{"formula": "monoclinic Cu2K6O5", "sg": "C2/m", "xc": "DFT-HSE06", "largest magnitude of the magnetisation integrated over one Cu-centred atomic sphere [Bohr magnetons]": 0.61, "largest magnitude of the magnetisation integrated over one O-centred atomic sphere [Bohr magnetons]": 0.13}
{"formula": "monoclinic C14H12CuN6NiO2", "sg": "C2/c", "xc": "DFT-HSE06", "largest magnitude of the magnetisation integrated over one Cu-centred atomic sphere [Bohr magnetons]": 0.76}
{"formula": "monoclinic PaFeAsO5", "sg": "C2/c", "xc": "DFT-HSE06", "largest magnitude of the magnetisation integrated over one Fe-centred atomic sphere [Bohr magnetons]": 3.28}
{"formula": "monoclinic CuNaF3", "sg": "P21/c", "xc": "DFT-HSE06", "largest magnitude of the magnetisation integrated over one Cu-centred atomic sphere [Bohr magnetons]": 0.82}